DFT results

r2SCAN meta-GGA run on Hf2V3P2 (space group C2/m) finished: 44 component of the elastic stiffness tensor in Voigt notation = 129 GPa, 55 component of the elastic stiffness tensor in Voigt notation = 113 GPa, 66 component of the elastic stiffness tensor in Voigt notation = 137 GPa, 15 component of the elastic stiffness tensor in Voigt notation = 1.8 GPa, 25 component of the elastic stiffness tensor in Voigt notation = 10.1 GPa, 35 component of the elastic stiffness tensor in Voigt notation = 11.8 GPa
DFT (PBEsol) run on tetragonal Nb₅Ru (space group P4/mmm), under uniaxial strain of +0.8% in the [100] direction (remark: without LO-TO splitting) finished: ω_max(Γ) = 250 1/cm
r2SCAN+U run on tetragonal CaTi₂O₄ (space group I4₁/a) finished: Ti quadrupolar coupling constant C_Q (absolute value) = 18.2 MHz, highest ν_NQR(Ti) = 3.82 MHz, O-site V_zz = -2.01 ×10²¹ V/m², asymmetry parameter η of the O EFG tensor = 0.81, O quadrupolar coupling constant C_Q (absolute value) = 1.24 MHz, highest ν_NQR(O) = 0.340 MHz
r2SCAN+rVV10 run on Mo3Te2S4 (space group P3m1) (remark: has imaginary modes) finished: maximum imaginary frequency in the phonon spectrum (given as negative) = -11 1/cm
HSE12 run on tetragonal Cd₃Pt₄Ga (space group I4/mmm) finished: computed band gap E_g = 0.00 eV
HSE06 with spin–orbit coupling run on stibioclaudetite (SbAsO₃), holes finished: maximum PF/τ at 300 K = 15 ×10¹⁰ W/(m K² s), maximum PF/τ at 600 K = 25 ×10¹⁰ W/(m K² s), maximum PF/τ at 900 K = 28 ×10¹⁰ W/(m K² s)
r2SCAN+rVV10 run on tetragonal HgZnGeTe₄ (space group I-4) finished: bulk modulus B = 35 GPa
r2SCAN+rVV10 run on amorphous SiAlGeOx (Si:Al:Ge = 50:40:10) (remark: a learned potential made the glass) finished: optical dielectric constant = 2.45, relative permittivity ε_r (static) = 5.55
r2SCAN+rVV10 run on rhombohedral Na₄PuSb₃Te₈ (space group R-3m) finished: abs(m_spin) on Pu (SOC) = 4.77 μ_B
BEEF-vdW run on hexagonal WMoSi₂ (space group P-6m2) finished: mean atomic volume = 15.0 Å³ per atom
r2SCAN meta-GGA run on tetragonal Y₂RhPd (space group P4/mmm) finished: Y 4d projected DOS at the Fermi level (states/eV per Y atom) = 0.53, Rh 4d projected DOS at the Fermi level (states/eV per Rh atom) = 0.61, Pd 4d projected DOS at the Fermi level (states/eV per Pd atom) = 0.15
DFT (PBEsol) run on monoclinic La₂TaNbO₈ (space group C2) (remark: doubtful) finished: m_e* = 2.31 m_e
PET-MAD-S 1.6 (machine-learned potential) run on cubic KSrHgAs (space group F-43m) finished: shear modulus (VRH average) = 16.66 GPa, modulus of elasticity (Hill average) = 42.38 GPa, C11 = 55.94 GPa, C12 = 18.59 GPa, C44 = 15.43 GPa, ν_VRH = 0.272
r2SCAN+rVV10 run on P4/nmm PrSF (001)/C2/m As₂Te₃ (100) interface finished: ideal work of separation (W_sep) = 0.337 J/m^2, shortest nearest-neighbour distance across the interface = 3.36 angstrom, potential step due to the interface dipole = 0.311 eV
r2SCAN meta-GGA run on monoclinic La₃Si₂O₇Cl₃ (space group P2₁) finished: r2SCAN band gap before spin-orbit correction = 4.83 eV
diffusion Monte Carlo on cohesion (with LDA's fixed nodes) run on tetragonal MgAl₂Se₄ (space group I-4) finished: DMC cohesive energy = 3.95 eV atom⁻¹